Crystal; Symmetry; Method; Conventional cell volume (hexagonal axes, Z = 3) [Å³]
Al2 Au1 Li1 Pd4; R-3m; DFT-PBEsol; 339.2